crystal, space group, theory, result
VRh, P4/mmm, r2SCAN, cell volume 26.80 Å³; number of formula units Z 1
Rb2KTlI4, "P2/m, no. 10", PBEsol, cell volume (8 atoms) 361.5 Å³; volume per atom 45.19 Å³
orthorhombic BaZn2As2, -, r2SCAN+rVV10, cell volume 456.0 Å³; number of atoms in the cell 20
RuTaCN, Amm2, r2SCAN+SOC, cell volume (16 atoms) 168.2 Å³; volume per atom 10.51 Å³
Ba2Sb2O5, Pnma, r2SCAN, cell volume 752.8 Å³; number of atoms in the cell 36
Sn3GeO8, C2/m, MACE-MPA-0 (machine-learned potential), cell volume 283.3 Å³; number of formula units Z 2
CoMn4N4, "I4/mmm, no. 139", r2SCAN, cell volume (18 atoms) 170.5 Å³; volume per atom 9.470 Å³
LaMnRhSi2, "I-4m2, no. 119", r2SCAN, cell volume (Z = 2) 177.9 Å³; volume per atom 17.79 Å³
Mo3Ru2Ni, "P-6m2, no. 187", OFR2, cell volume (Z = 1) 83.81 Å³; volume per atom 13.97 Å³
Ca3SrNb2O9, P-3m1, PBEsol, cell volume (15 atoms) 222.5 Å³
CaFeSi2O6, "C2/c, no. 15", r2SCAN+U, cell volume 452.4 Å³; number of formula units Z 4; volume per atom 11.31 Å³
NaBiS2, I41/amd, PBE, cell volume 383.1 Å³; number of formula units Z 4; volume per atom 23.95 Å³